Computed values

[r²SCAN+rVV10] La₃Sb (space group Pm3̄m, #221): CIELAB lightness = 84, CIELAB a* = -2, CIELAB b* = 21, C* (CIELAB color) = 21
[r2SCAN] CuTaHf (space group P4/nmm, #129): CIELAB lightness = 77, CIELAB a* = -1, CIELAB b* = -2, C* (CIELAB color) = 2
[r2SCAN] AlZnPdTi (space group F4̄3m, #216): CIELAB lightness = 70, CIELAB a* = 6, CIELAB b* = 2, C* (CIELAB color) = 6
[r2SCAN] Au₂Ag₂Pd₅ (space group P1̄, #2): CIELAB lightness = 81, CIELAB a* = 0.00, CIELAB b* = 5, C* (CIELAB color) = 5
[r2SCAN] Ga₂Au₄Mg₂Sr₃ (space group P3̄m1, #164): CIELAB lightness = 86, CIELAB a* = -4, CIELAB b* = -1, C* (CIELAB color) = 4
[r²SCAN+rVV10] LaTh4Se5 (space group C2/m): CIELAB lightness = 80, CIELAB a* = 3, CIELAB b* = 40, C* (CIELAB color) = 40
[r2SCAN] MgZr2Rh3 (space group P4/mmm): CIELAB lightness = 71, CIELAB a* = 6, CIELAB b* = 2, C* (CIELAB color) = 6
[r2SCAN] InRhSc (space group Cmcm, #63): CIELAB lightness = 76, CIELAB a* = 4, CIELAB b* = 3, C* (CIELAB color) = 5
[r2SCAN] SnRh₂Ca₂ (space group C2/c, #15): CIELAB lightness = 78, CIELAB a* = -1, CIELAB b* = 1, C* (CIELAB color) = 1
[r2SCAN] Ni₆WNb (space group Pmm2, #25): CIELAB lightness = 82, CIELAB a* = 1, CIELAB b* = -1, C* (CIELAB color) = 2
[r2SCAN] In₄AgPd₂Ba (space group R3̄m, #166): CIELAB lightness = 77, CIELAB a* = 4, CIELAB b* = 11, C* (CIELAB color) = 11
[r2SCAN] B20 AlPt: CIELAB lightness = 75, CIELAB a* = 2, CIELAB b* = -1, C* (CIELAB color) = 2